With r2SCAN, we obtain for TiNiGe (Pnma) a solar absorptance αs (opaque) of 44 %, a daylight transmission at 10 nm thickness of 21 %, an energy width ΔE of the hyperbolic window of 0.00 eV and an avg. Im ε_inter for λ from 800 to 2500 nm of 41. Calculations on C32H32N2O2 (P-1) with r2SCAN+rVV10 yield a principal component of the electric field gradient at the oxygen site of 16.4 ×10²¹ V/m², an asymmetry parameter of the electric field gradient at O of 0.63, a magnitude of CQ(O) of 10.2 MHz, a highest O NQR frequency of 2.86 MHz, a principal component of the electric field gradient at the nitrogen site of -7.69 ×10²¹ V/m² and an asymmetry parameter of the electric field gradient at N of 0.11.